Simulation summary

HSE06+SOC predicts that conduction electrons in Pb2B2O5 (P1) has a maximum PF/τ at 300 K of 5.7 ×10¹⁰ W/(m K² s), a maximum PF/τ at 600 K of 14 ×10¹⁰ W/(m K² s) and a maximum PF/τ at 900 K of 19 ×10¹⁰ W/(m K² s).
HSE06+SOC gives electrons in Cs3VO(CO3)(O2)2 (Cm) (remark: The electrons are so heavy that they may hop rather than move in bands, which the calculation assumes) a Seebeck coefficient at 900 K and a carrier concentration of 1e+18 cm⁻³ of -758 uV/K, a Seebeck coefficient at 900 K and a carrier concentration of 1e+19 cm⁻³ of -560 uV/K, a Seebeck coefficient at 900 K and a carrier concentration of 1e+20 cm⁻³ of -361 uV/K and a Seebeck coefficient at 900 K and a carrier concentration of 1e+21 cm⁻³ of -157 uV/K.